HSE06 with spin–orbit coupling predicts that Be2Si2AsP3 (space group C2) has an undoped Seebeck coefficient at 900 K of -27 uV/K.
HSE06 with spin–orbit coupling gives tetradymite (Bi2Te2S) (space group R-3m) a Seebeck coefficient along a at zero doping and T = 300 K of -212 uV/K, a Seebeck coefficient along a at zero doping and T = 600 K of -112 uV/K, a S_c (undoped, 300 K) of 131 uV/K, a S_c (undoped, 600 K) of 177 uV/K and a S_c (undoped, 900 K) of 222 uV/K.
r²SCAN with spin–orbit coupling predicts that PrSF (space group P4/nmm) has an undoped Seebeck coefficient at 900 K of -475 uV/K.
HSE06 with spin–orbit coupling predicts that MgHgSeS (space group R3m) has a Seebeck coefficient along a at zero doping and T = 600 K of -513 uV/K, a Seebeck coefficient along a at zero doping and T = 900 K of -360 uV/K, a S_c (undoped, 600 K) of -986 uV/K and a S_c (undoped, 900 K) of -685 uV/K.
HSE06 with spin–orbit coupling predicts that Ag2CO3 (space group P21/m) has an undoped Seebeck coefficient at 900 K of -251 uV/K.
r²SCAN with spin–orbit coupling gives SrGaAsO (space group P63mc) a Seebeck coefficient along a at zero doping and T = 900 K of -630 uV/K.
HSE06 with spin–orbit coupling predicts that Sr2Ca2Bi2Se (space group I4/mmm) has an undoped Seebeck coefficient at 900 K of -160 uV/K.
HSE06 with spin–orbit coupling gives ZrRhP (space group Pnma) an undoped Seebeck coefficient at room temperature of 18 uV/K, an undoped Seebeck coefficient at 600 K of 0 uV/K and an undoped Seebeck coefficient at 900 K of -16 uV/K.
r²SCAN with spin–orbit coupling gives W2MoTe4Se2 (space group P3m1) (remark: The undoped crystal's own electrons and holes change the coefficient by 10 μV/K or more up to 10¹⁸ per cm³ at 300 K, up to 10¹⁹ at 600 K and up to 10²⁰ at 900 K, and the second set's often at heavier doping and lower temperature too. Those values, of which some even have their sign reversed, hang on the gap, and on giving electrons and holes the same relaxation time. r2SCAN usually makes a gap too narrow. HSE06 gives these bands a gap of 0.38 eV) an undoped Seebeck coefficient at room temperature of -87 uV/K, an undoped Seebeck coefficient at 600 K of -90 uV/K and an undoped Seebeck coefficient at 900 K of -98 uV/K.
r²SCAN with spin–orbit coupling predicts that Ge3As2Te6 (space group R3m) (remark: The undoped crystal's own electrons and holes change the coefficient by 10 μV/K or more up to 10²⁰ per cm³ at 300 K, up to 10²⁰ at 600 K and up to 10²⁰ at 900 K, and the second set's often at heavier doping and lower temperature too. Those values hang on the overlap, and on giving electrons and holes the same relaxation time. r2SCAN can close a real gap. HSE06 gives these bands no gap) has a Seebeck coefficient along a at zero doping and T = 300 K of 48 uV/K, a Seebeck coefficient along a at zero doping and T = 600 K of 34 uV/K and a Seebeck coefficient along a at zero doping and T = 900 K of 20 uV/K.
HSE06 with spin–orbit coupling predicts that Cd3ZnTe4 (space group P-43m) has an undoped Seebeck coefficient at 900 K of -510 uV/K.
HSE06 with spin–orbit coupling predicts that BaSi (space group Cmcm) has a S_c (undoped, 300 K) of 2 uV/K, a S_c (undoped, 600 K) of 9 uV/K and a S_c (undoped, 900 K) of 12 uV/K.
HSE06 with spin–orbit coupling gives BiCuOSe (space group P4/nmm) a Seebeck coefficient along a at zero doping and T = 600 K of -342 uV/K, a Seebeck coefficient along a at zero doping and T = 900 K of -261 uV/K, a S_c (undoped, 600 K) of -233 uV/K and a S_c (undoped, 900 K) of -179 uV/K.
r²SCAN with spin–orbit coupling gives BiSbS3 (space group Pnma) (remark: The undoped crystal's own electrons and holes change the coefficient by 10 μV/K or more up to 10¹⁸ per cm³ at 900 K, and the second set's often at heavier doping and lower temperature too. Those values hang on the gap, and on giving electrons and holes the same relaxation time. r2SCAN usually makes a gap too narrow. HSE06 gives these bands a gap of 1.39 eV) a Seebeck coefficient along a at zero doping and T = 600 K of -523 uV/K, a Seebeck coefficient along a at zero doping and T = 900 K of -342 uV/K, a Seebeck coefficient S_b of the undoped material at 600 K of -636 uV/K and a Seebeck coefficient S_b of the undoped material at 900 K of -434 uV/K.
r²SCAN with spin–orbit coupling gives Ag2Te (space group P212121) (remark: The undoped crystal's own electrons and holes change the coefficient by 10 μV/K or more up to 10²⁰ per cm³ at 300 K, up to 10²⁰ at 600 K and up to 10²⁰ at 900 K, and the second set's often at heavier doping and lower temperature too. Those values, of which some even have their sign reversed, hang on the overlap, and on giving electrons and holes the same relaxation time. r2SCAN can close a real gap. HSE06 gives these bands no gap) an undoped Seebeck coefficient at room temperature of 2 uV/K, an undoped Seebeck coefficient at 600 K of -6 uV/K and an undoped Seebeck coefficient at 900 K of -12 uV/K.
HSE06 with spin–orbit coupling predicts that K5AuP2 (space group P63/mmc) has a Seebeck coefficient along a at zero doping and T = 900 K of -536 uV/K.
HSE06 with spin–orbit coupling predicts that HgZnTe2 (space group Pmn21) has an undoped Seebeck coefficient at 600 K of -434 uV/K and an undoped Seebeck coefficient at 900 K of -307 uV/K.
r²SCAN with spin–orbit coupling predicts that SrCuP (space group P63/mmc) (remark: The undoped crystal's own electrons and holes change the coefficient by 10 μV/K or more up to 10²⁰ per cm³ at 300 K, up to 10²⁰ at 600 K and up to 10²⁰ at 900 K, and the second set's often at heavier doping and lower temperature too. Those values hang on the overlap, and on giving electrons and holes the same relaxation time. r2SCAN can close a real gap. HSE06 gives these bands a gap of 0.35 eV) has a Seebeck coefficient along a at zero doping and T = 300 K of 7 uV/K, a Seebeck coefficient along a at zero doping and T = 600 K of 20 uV/K, a Seebeck coefficient along a at zero doping and T = 900 K of 27 uV/K, a S_c (undoped, 300 K) of -40 uV/K, a S_c (undoped, 600 K) of -59 uV/K and a S_c (undoped, 900 K) of -84 uV/K.
HSE06 with spin–orbit coupling gives Ca3Rh(CN)3 (space group P63/m) an undoped Seebeck coefficient at 900 K of -495 uV/K.
r²SCAN with spin–orbit coupling gives Ag(XeF2)2(PF6) (space group I4/mcm) a Seebeck coefficient along a at zero doping and T = 900 K of 112 uV/K and a S_c (undoped, 900 K) of 682 uV/K.
r²SCAN with spin–orbit coupling predicts that ZrTi2Ni4Sb4 (space group I-42m) (remark: The undoped crystal's own electrons and holes change the coefficient by 10 μV/K or more up to 10¹⁸ per cm³ at 600 K and up to 10¹⁹ at 900 K, and the second set's often at heavier doping and lower temperature too. Those values, of which some even have their sign reversed, hang on the gap, and on giving electrons and holes the same relaxation time. HSE06 gives these bands a gap of 0.92 eV) has an undoped Seebeck coefficient at 600 K of -120 uV/K and an undoped Seebeck coefficient at 900 K of -146 uV/K.
r²SCAN with spin–orbit coupling predicts that CdBeTe2 (space group Pmn21) has a Seebeck coefficient along a at zero doping and T = 900 K of 478 uV/K, a Seebeck coefficient S_b of the undoped material at 900 K of -1033 uV/K and a S_c (undoped, 900 K) of 200 uV/K.
r²SCAN with spin–orbit coupling gives Bi2MgPtO6 (space group P21/c) an undoped Seebeck coefficient at 900 K of -678 uV/K.
HSE06 with spin–orbit coupling gives BaIrIn4 (space group Pmma) a Seebeck coefficient along a at zero doping and T = 300 K of 13 uV/K, a Seebeck coefficient along a at zero doping and T = 600 K of 22 uV/K, a Seebeck coefficient along a at zero doping and T = 900 K of 24 uV/K, a Seebeck coefficient S_b of the undoped material at room temperature of 3 uV/K, a Seebeck coefficient S_b of the undoped material at 600 K of 6 uV/K and a Seebeck coefficient S_b of the undoped material at 900 K of 9 uV/K.